Computed values

Task: estimate the rVV10 result for CF₃I in Cmce (remark: doubtful: this method may have relaxed the cell to another structure than the given one).
Answer: theoretical min. direct gap 3.206 eV

Task: estimate the DFT-r2SCAN result for the complex formed by substitutional Nb on the Zr site and substitutional C on the O site (Nb_Zr–C_O) in baddeleyite (zirconium oxide) (remark: C_O–Nb_Zr(+7) may not be converged; C_O(+6) may not be converged).
Answer: binding energy (positive = bound) for C_O•••••• + Nb_Zr• → (C_O–Nb_Zr)••••••• -0.84 eV

Q: What does PET-OMat-S (machine-learned potential) give for HgLaScCd in F-43m?
A: The minimum optical phonon frequency ω_min at the Γ point (imaginary modes negative) is 57.28 cm-1.

Task: estimate the DFT-PBEsol result for the (101) surface plane of hafnium tin antimonide (Hf₅SnSb₂) in I4/mcm (film thickness 10.0 Å).
Answer: work function 3.97 eV

Task: estimate the DFT-r2SCAN result for intermetallic Fe₇Co in Im3̄m.
Answer: unscreened free-electron (Drude) plasma energy 6.21 eV, lowest plasmon excitation energy 7.08 eV, −Re(ε)/Im(ε) at a wavelength of 633 nm 0.04, αs (opaque sample) 39 %, daylight transmittance of a 10 nm film 24 % and mean imaginary dielectric constant ε₂ due to interband transitions at wavelengths of 800 to 2500 nm 21

Q: What does DFT-r2SCAN give for intermetallic NiSn₄ in Fddd?
A: The reflectance at 450 nm is 68 %, the reflectance at 550 nm is 64 %, the reflectance at 633 nm is 66 % and the reflectance at 650 nm is 66 %.

Q: What does DFT-r2SCAN give for manganese aluminum silicide (Mn₄Al₄Si₃) in I4/mmm?
A: The site magnetic moment (max.) is 1.82 μB, the saturation magnetization is 0.00 T and the Fermi-level spin polarization magnitude is 0.00 %.

Task: estimate the B3LYP result for Gd-211 (Gd-211).
Answer: theoretical energy band gap 3.52 eV

Q: What does r2SCAN+rVV10, against HSE06's band edges give for a N substitutional (N_C) in rhombohedral C60 polymer (carbon)?
A: The depth of the defect's deepest level from the nearer band edge is 0.33 eV and the dopant donor level below the CBM is 0.98 eV.

Task: estimate the r2SCAN+rVV10 result for barium strontium telluride (Ba₅SrTe₆) in C2/m (600 K).
Answer: 50% quantile of the κL-weighted phonon frequency distribution 44 cm-1 and 90% quantile of the κL-weighted phonon frequency distribution 76 cm-1

Q: What does AM05 give for intermetallic WFePt₂ in P4/mmm (remark: doubtful: it includes the strain energy of another functional's geometry)?
A: The E_f is -0.22 eV per atom.

Task: estimate the LDA (VWN) result for scandium nickel borocarbide in I4/mmm.
Answer: theoretical energy band gap 0.00 eV
Experiment gives ScNi2B2C (I4/mmm) a band gap of 0 eV (a metal, no gap).

Task: estimate the DFT-r2SCAN result for calcium yttrium platinum silicide (CaYPtSi₃) in Imm2.
Answer: K0 99 GPa

Task: estimate the r2SCAN+rVV10 result for lanthanum iridium selenide (La₅IrSe₄) in I4/mmm.
Answer: CIE 1976 lightness 57, a* (CIELAB colour) -3, b* coordinate in CIELAB colour space 1 and chroma C* 3

Q: What does DFT-r2SCAN give for BClK₄N₂ in P1̄?
A: The mean atomic volume is 23.2 A^3/atom.

Q: What does DFT-r2SCAN give for the (101) surface plane of silver zinc aluminum selenide (AgZn₂AlSe₄) in I4̄2m (top layer half a plane of Ag, then Se)?
A: The surface energy is 0.45 J/m^2.